Computed values

NaLiB₂C₂ in P-6m2, hexagonal
functional: TASK
calculated difference between the minimum direct gap and the fundamental gap with the TASK functional: 0.64 eV

BeSiN₂ in Pmc2₁, orthorhombic
functional: TASK
calculated difference between the minimum direct gap and the fundamental gap with the TASK functional: 0.57 eV

NaNbO3 in Pnma
functional: TASK
calculated difference between the minimum direct gap and the fundamental gap with the TASK functional: 0.02 eV

BaLaGaO₄ in P2₁2₁2₁, orthorhombic
functional: TASK
calculated difference between the minimum direct gap and the fundamental gap with the TASK functional: 0.00 eV

Ba₃Si₄P₆ in P2₁/m, monoclinic
functional: TASK
calculated difference between the minimum direct gap and the fundamental gap with the TASK functional: 0.00 eV

wurtzite GaP in P63mc
functional: TASK
calculated difference between the minimum direct gap and the fundamental gap with the TASK functional: 0.00 eV

ZnIn2GeN4 in Pc
functional: TASK
calculated difference between the minimum direct gap and the fundamental gap with the TASK functional: 0.00 eV